Calculated properties

NaYP4O12 (No. 15); r²SCAN+rVV10; net moment m per formula unit: 0.00 Bohr magnetons
cadmium arsenide CdAs2 (No. 98); r²SCAN+rVV10; total magnetic moment: 0.00 μB per formula unit